Computed values

crystal & symmetry & theory & remark & result \\
\hline
GaCu$_{2}$La & P6$_{3}$/mmc & DFT-r2SCAN & - & cell volume V (8 atoms) 156.0 Å³; volume per atom 19.50 Å³ \\
boron nitride & Fmm2 & DFT (LDA) & - & volume of the conventional unit cell (Z = 4) 69.00 Å³; volume per atom 8.625 Å³ \\
AuKS & Pnma & DFT-PBEsol & - & unit-cell volume (12 atoms) 366.6 Å³ \\
Zr2SSe3 & P3m1 & GFN1-xTB (tight binding) & doubtful: it relaxed to a cell whose proportions differ from the given one's by over 8% & volume of the unit cell 138.8 Å³; number of atoms in the cell 6; volume per atom 23.14 Å³ \\
Hf$_{3}$ThSb & Cmcm & r2SCAN+rVV10 & - & conventional cell volume 1018 Å³; number of formula units Z 8 \\
CaSrF$_{4}$ & Cmc2$_{1}$ & DFT-r2SCAN & - & unit cell volume 386.9 Å³; number of formula units Z 4 \\
PrVO3 & Pm-3m & SevenNet-l3i5 (machine-learned potential) & - & cell volume V (Z = 1) 61.20 Å³ \\
ZrAsP & Pnma & DFT (LDA) & - & volume of the conventional unit cell 203.8 Å³; number of atoms in the cell 12 \\
LuScTa2O8 & P2 & DFT-r2SCAN & - & unit cell volume (12 atoms) 145.5 Å³ \\
VUC$_{2}$ & Pnma & DFT-r2SCAN & - & unit-cell volume (Z = 4) 190.2 Å³ \\
Pt$_{4}$CoFe$_{3}$ & C2/m & DFT-PBEsol & - & unit cell volume (Z = 2) 212.8 Å³ \\
Ni$_{2}$Mg$_{3}$Lu$_{12}$ & I4/mmm & DFT-r2SCAN & - & cell volume 867.0 Å³; number of formula units Z 2 \\
lead metastannate & P4mm & DFT (LDA) & - & volume of the unit cell 66.34 Å³; number of atoms in the cell 5 \\
europium disilicide & I4/mmm & PET-OMat-S (machine-learned potential) & - & unit-cell volume (6 atoms) 147.5 Å³ \\
TiScY & I4mm & optB88-vdW & - & unit cell volume 142.6 Å³; number of atoms in the cell 6 \\
Na4MnPu3S8 & R-3m & DFT-r2SCAN & - & volume of the conventional unit cell (hexagonal axes) 1086 Å³; number of atoms in the cell 48 \\